[r²SCAN] AmBrF [P4/nmm, No. 129]: energy above hull = 0.0 meV/atom, cohesive energy = 4.52 eV/atom, density = 8.74 g/cm³, formation energy with spin-orbit coupling = -2.941 eV/atom